Computed values

According to r2SCAN+rVV10, Tl2PbZrSe4 in I-42m has a total spin moment of 0.00 μB/formula unit. At the DFT-r2SCAN level, YHfF₇ in Cmcm shows a total magnetic moment per formula unit of 0.00 Bohr magnetons.